{"compound": "RbNpO4", "space_group": "P21/c", "method": "r2SCAN shifted to the HSE06 gap", "onset of direct absorption at 1 per μm [eV]": 3.66, "theoretical onset above band gap [eV]": 0.41, "onset of direct absorption at 10 per μm [eV]": 4.05, "direct absorption at 589 nm [per μm]": 0.00, "efficiency of an ideal solar cell 0.5 μm thick by direct absorption [%]": 0.8}